Computed values

Calculations on Pd2HfIn (Fm-3m) with PBEsol yield a total spin moment of 0.00 μB per formula unit.
With r2SCAN, we obtain for In1 Re1 Sc2 (No. 123) a total spin moment of 0.00 μB/formula unit.
With r2SCAN+rVV10, we obtain for Ge7 Ni24 S6 (No. 1) (remark: the magnetic order is undecided) a net magnetic moment of 1.67 μB per formula unit.
With LDA, we obtain for CoRh2Pd (I-4m2) (remark: another spin order may be lower) a net moment of 2.46 μB/formula unit.
Calculations on Yb3S2F4 (I4/mmm) with PBE yield a net magnetic moment of 1.74 μB/formula unit.
Calculations on Ga2 Hf2 N1 (No. 164) with r2SCAN yield a magnetic moment per formula unit of 0.00 μB.
Calculations on Bi1 Cs1 Te2 (No. 166) with r2SCAN+rVV10 yield a magnetic moment of 0.00 μB per formula unit.
Calculations on Bi2 K1 (No. 12) with r2SCAN+rVV10 yield a total magnetic moment of 0.00 μB/formula unit.